Simulation summary

Compound; Symmetry; Method; Result
Sn2Ga8CoPr3; Pmmm; DFT (PBE); volume of the unit cell (Z = 1) 302.8 Å³
ZnCu3Ni12; P4/mmm; r2SCAN meta-GGA; "conventional cell volume 172.3 Å³; number of formula units Z 1"
EuCu3Al7; R-3c; PBE+U; "unit cell volume (hexagonal axes, Z = 6) 1119 Å³; volume per atom 16.96 Å³"
Bi2SeS2; R-3m; r2SCAN+rVV10; "volume of the conventional unit cell (hexagonal axes) 407.2 Å³; number of atoms in the cell 15"
LaPt4Zn; P-6m2; PET-MAD-S 1.6 (machine-learned potential); "cell volume V 110.8 Å³; number of atoms in the cell 6"
Lu3Ge4; Cmcm; r2SCAN meta-GGA; cell volume V (Z = 4) 577.9 Å³
Sc2Ca7O10; P-1; r2SCAN meta-GGA; "volume of the unit cell 258.8 Å³; number of formula units Z 1"
CdSb2; P-3m1; DFT (PBEsol); "volume of the unit cell 81.33 Å³; number of formula units Z 1"
Pd4Ti; I4/m; EAM (force field); unit cell volume (10 atoms) 155.2 Å³
SnCd4Se2Te3; R-3m; DFT (PBEsol); "unit cell volume (hexagonal axes, Z = 3) 778.1 Å³; volume per atom 25.94 Å³"
In3CuSb2Te2; P-4m2; r2SCAN meta-GGA; conventional cell volume (Z = 1) 262.2 Å³
GaPt4Rh7; P-1; r2SCAN meta-GGA; conventional cell volume (Z = 1) 171.0 Å³